{"compound": "NaFeCoAs2", "space_group": "P21/m", "method": "DFT-PBE", "unit cell volume [Å³]": 186.9, "number of atoms in the cell": 10}
{"compound": "MgGa2Ge2", "space_group": "P-3m1", "method": "r2SCAN+rVV10", "unit cell volume [Å³]": 98.90, "number of formula units Z": 1}
{"compound": "GeSiO4", "space_group": "Cmmm", "method": "DFT-PBEsol", "unit cell volume (12 atoms) [Å³]": 104.4, "volume per atom [Å³]": 8.702}
{"compound": "Sn3I4Br2", "space_group": "Fddd", "method": "r2SCAN+rVV10", "unit cell volume (Z = 8) [Å³]": 2808}
{"compound": "NbCuSi2", "space_group": "P4/nmm", "method": "DFT (r2SCAN)", "unit cell volume [Å³]": 111.7, "number of formula units Z": 2}
{"compound": "NiAg2CuSn2", "space_group": "Immm", "method": "DFT-PBEsol", "unit cell volume (Z = 2) [Å³]": 208.6}
{"compound": "PbZrO3", "space_group": "Cm", "method": "DFT (r2SCAN)", "unit cell volume (Z = 4) [Å³]": 291.6}
{"compound": "ZrSn3O8", "space_group": "P3m1", "method": "DFT-PBE", "unit cell volume (Z = 1) [Å³]": 359.9}
{"compound": "Mo2Ru3Cu2Rh", "space_group": "Amm2", "method": "r2SCAN+SOC", "unit cell volume (Z = 2) [Å³]": 217.1, "volume per atom [Å³]": 13.57}
{"compound": "Co2SnGe2", "space_group": "P-3m1", "method": "TM", "remark": "doubtful: the cell isn't fully relaxed", "unit cell volume (5 atoms) [Å³]": 74.42}
{"compound": "CrC3O6", "space_group": "P-1", "method": "r2SCAN+U+rVV10", "unit cell volume (Z = 8) [Å³]": 835.2}
{"compound": "TiNbGaC", "space_group": "P-6m2", "method": "TM", "unit cell volume [Å³]": 110.1, "number of atoms in the cell": 8}